Calculated properties

MnCoAlSi (F-43m) was studied in PET-OMat-S (machine-learned potential), where its conventional cell volume (Z = 4) equals 178.8 Å³.

tetragonal CaRuO4 (I41/a) was studied in r2SCAN+rVV10, where its conventional cell volume (24 atoms) equals 304.0 Å³.

tetragonal SrYPb4 (I-4m2) was studied in PET-OMat-S (machine-learned potential), where its conventional cell volume equals 411.3 Å³ and its number of atoms in the cell equals 12.

Within PET-OMat-S (machine-learned potential), rhombohedral Sc8Si4Te3Se (R-3m) is found to have a conventional cell volume (hexagonal axes) of 1083 Å³ and a number of formula units Z of 3.

Within r2SCAN, tetragonal TlCu2GaSe4 (I-42m) is found to have a conventional cell volume (16 atoms) of 378.9 Å³.

Within r2SCAN+rVV10, monoclinic Sc3AsTe2 (C2/m) is found to have a conventional cell volume of 565.2 Å³ and a number of formula units Z of 4.

MgTlF3 fluoroperovskite was studied in r2SCAN+SOC, where its conventional cell volume (Z = 1) equals 67.84 Å³.

Within r2SCAN, MgGeO3 ilmenite is found to have a conventional cell volume (hexagonal axes) of 290.9 Å³ and a number of formula units Z of 6.

Ba2PbBi2 (Immm) was studied in PBEsol, where its conventional cell volume (10 atoms) equals 375.7 Å³.

Y2MgSn2 (P4/mbm) was studied in r2SCAN, where its conventional cell volume (Z = 2) equals 264.3 Å³.

orthorhombic Li2BaMg2Te4 (C222) was studied in PBEsol, where its conventional cell volume (Z = 2) equals 572.6 Å³ and its volume per atom equals 31.81 Å³.

orthorhombic TiC (Immm) was studied in PET-OMAD-S (machine-learned potential), where its conventional cell volume equals 39.56 Å³, its number of formula units Z equals 2 and its volume per atom equals 9.891 Å³.

CaGe2F6 (Pmn21) was studied in PBE, where its conventional cell volume (Z = 2) equals 426.1 Å³.

orthorhombic ZnGaSnAs3 (Imm2) was studied in HISS, where its conventional cell volume (Z = 2) equals 290.5 Å³ and its volume per atom equals 24.21 Å³.

Within r2SCAN, monoclinic Cu2RhSeS2 (C2/m) is found to have a conventional cell volume (Z = 4) of 431.0 Å³.

monoclinic KCO3 (C2/c) was studied in PBEsol, where its conventional cell volume equals 624.4 Å³ and its number of atoms in the cell equals 40.

Within r2SCAN, YRuRh2C (P4/mmm) is found to have a conventional cell volume (5 atoms) of 71.22 Å³.

hexagonal Ni4GeSi (P-6m2) was studied in PBE, where its conventional cell volume (6 atoms) equals 69.03 Å³.

Cu2ZnAlF7 (Imma) was studied in r2SCAN, where its conventional cell volume equals 511.7 Å³, its number of atoms in the cell equals 44 and its volume per atom equals 11.63 Å³.

cubic Zn4SeS3 (P-43m) was studied in Stillinger-Weber (force field), where its conventional cell volume equals 166.5 Å³ and its number of formula units Z equals 1.

trigonal GeSi3 (P-3m1) was studied in PET-OMAD-S (machine-learned potential), where its conventional cell volume equals 164.7 Å³, its number of formula units Z equals 2 and its volume per atom equals 20.59 Å³.

orthorhombic Rb3TaPo2S2 (Fmm2) was studied in r2SCAN+rVV10, where its conventional cell volume equals 1249 Å³ and its number of formula units Z equals 4.

Within r2SCAN, orthorhombic Cs3Au3Sb2 (Cccm) is found to have a conventional cell volume (32 atoms) of 1298 Å³ and a volume per atom of 40.56 Å³.

Nb3Ru3Ga2 (R3m) was studied in HSE06, where its conventional cell volume (hexagonal axes) equals 362.3 Å³ and its number of formula units Z equals 3.